DFT results

CaPb2Br6 (R-3m)
functional: r²SCAN+rVV10
conventional cell volume (hexagonal axes, Z = 3): 921.7 Å³

ScPd₁₂Bi₃ (P4/mmm)
functional: r2SCAN
unit cell volume (Z = 1): 269.4 Å³
volume per atom: 16.84 Å³

Ti₂Pd₂Al (I4/mmm)
functional: r²SCAN+rVV10
volume of the conventional unit cell: 151.5 Å³
number of atoms in the cell: 10

Sb₂Ga₂S₃Te₃ (R3m)
functional: r²SCAN+rVV10
unit cell volume (hexagonal axes): 764.2 Å³
number of atoms in the cell: 30
volume per atom: 25.47 Å³

InAlBi₂ (Amm2)
functional: MACE-MPA-0 (machine-learned potential)
cell volume V: 1157 Å³
number of atoms in the cell: 32

inverse perovskite Ba3PbO (Pm-3m)
functional: PBEsol
cell volume (Z = 1): 158.4 Å³

Cu₂MnAl Heusler alloy
functional: r2SCAN
volume of the conventional unit cell (16 atoms): 206.1 Å³
volume per atom: 12.88 Å³

GaPbBi2 (Fm-3m)
functional: r2SCAN
volume of the unit cell (Z = 4): 460.7 Å³

NbAl₂ (P6₄22)
functional: r²SCAN+SOC
cell volume V (9 atoms): 151.2 Å³

ZnAl₂HfO₆ (R3)
functional: MACE-MPA-0 (machine-learned potential)
cell volume V (hexagonal axes): 301.1 Å³
number of atoms in the cell: 30

Nb₃Ru₃Ga₂ (R3m)
functional: r2SCAN
cell volume V (hexagonal axes): 366.1 Å³
number of formula units Z: 3

Ni4GeSi (C2/m)
functional: MACE-MPA-0 (machine-learned potential)
volume of the conventional unit cell (24 atoms): 274.4 Å³
volume per atom: 11.43 Å³

Zr₄C₃P (Pm-3m)
functional: PET-OMAD-S (machine-learned potential)
cell volume V (8 atoms): 112.5 Å³

ScNb₂AlB₄ (P6₃/mmc)
functional: r2SCAN
volume of the conventional unit cell (16 atoms): 185.4 Å³
volume per atom: 11.59 Å³

Cs2HgSe2 (Pbam)
functional: r²SCANh
conventional cell volume (Z = 2): 417.1 Å³
volume per atom: 41.71 Å³

Fe₃Pt₂Ni (C2/m)
functional: r2SCAN
volume of the unit cell: 158.1 Å³
number of formula units Z: 2
volume per atom: 13.17 Å³